Simulation summary

Q: What does DFT-r2SCAN give for Bi10Ba8O27 (space group #148)?
A: The elastic constant C15 is 8.4 GPa.

Task: estimate the DFT-r2SCAN result for Al5Ni2Hf (space group #139).
Answer: elastic constant C11 257 GPa, elastic constant C12 61.2 GPa, elastic constant C13 85.7 GPa, elastic constant C33 235 GPa, elastic constant C44 107 GPa and elastic constant C66 91.5 GPa

Task: estimate the r²SCAN+rVV10 result for Pb3Na2Br8 (space group #12).
Answer: elastic constant C46 -0.3 GPa

Q: What does DFT-r2SCAN give for Co2LaAsN (space group #63)?
A: The elastic constant C44 is 69.7 GPa, the elastic constant C55 is 90.5 GPa and the elastic constant C66 is 79.3 GPa.

Task: estimate the DFT-r2SCAN result for CuNiSe2 (space group P-1).
Answer: elastic constant C45 -2.6 GPa, elastic constant C46 1.8 GPa and elastic constant C56 1.8 GPa

Q: What does r²SCAN+rVV10 and r²SCAN give for AlGaMgSe4 (space group #82)?
A: The elastic constant C16 is 2.1 GPa.

Task: estimate the DFT-r2SCAN result for GaRh6V (space group #123).
Answer: elastic constant C11 371 GPa, elastic constant C12 198 GPa, elastic constant C13 202 GPa, elastic constant C33 352 GPa, elastic constant C44 155 GPa and elastic constant C66 171 GPa

Q: What does DFT-r2SCAN give for BiPd5Sb (space group #123) (remark: elastically unstable)?
A: The elastic constant C11 is 158 GPa, the elastic constant C12 is 113 GPa, the elastic constant C13 is 129 GPa, the elastic constant C33 is 156 GPa, the elastic constant C44 is 39.8 GPa and the elastic constant C66 is -8.7 GPa.

Q: What does DFT-r2SCAN give for CaNi2GeP (space group I4mm)?
A: The elastic constant C11 is 211 GPa, the elastic constant C12 is 46.3 GPa, the elastic constant C13 is 72.7 GPa, the elastic constant C33 is 166 GPa, the elastic constant C44 is 71.0 GPa and the elastic constant C66 is 39.9 GPa.

Task: estimate the DFT-r2SCAN result for ordered W0.5Mo0.5O3 (space group #14).
Answer: elastic constant C44 61.6 GPa, elastic constant C55 68.0 GPa, elastic constant C66 90.7 GPa, elastic constant C15 -0.9 GPa, elastic constant C25 -0.4 GPa and elastic constant C35 1.7 GPa

Task: estimate the r²SCAN+rVV10 result for MgSr2BaSe4 (space group #63).
Answer: elastic constant C44 8.3 GPa, elastic constant C55 24.7 GPa and elastic constant C66 31.9 GPa

Q: What does DFT-r2SCAN give for WLa2O6 (space group #15)?
A: The elastic constant C11 is 164 GPa, the elastic constant C12 is 63.3 GPa, the elastic constant C13 is 79.2 GPa, the elastic constant C22 is 173 GPa, the elastic constant C23 is 75.4 GPa and the elastic constant C33 is 200 GPa.

Task: estimate the r²SCAN+U result for orthorhombic perovskite CaCoO3 (space group Pnma).
Answer: elastic constant C11 140 GPa, elastic constant C12 97.9 GPa, elastic constant C13 77.5 GPa, elastic constant C22 246 GPa, elastic constant C23 115 GPa and elastic constant C33 210 GPa

Task: estimate the DFT-r2SCAN result for Al4PdRhSc2 (space group #38).
Answer: elastic constant C44 42.1 GPa, elastic constant C55 62.2 GPa and elastic constant C66 91.5 GPa

Q: What does r²SCAN+rVV10 give for InSr4S5 (space group #79)?
A: The elastic constant C16 is -12.3 GPa.

Task: estimate the r²SCAN+rVV10 and r²SCAN result for CdAg2SiTe3Se (space group #8).
Answer: elastic constant C44 16.7 GPa, elastic constant C55 19.0 GPa, elastic constant C66 8.7 GPa, elastic constant C15 1.3 GPa, elastic constant C25 2.5 GPa and elastic constant C35 2.3 GPa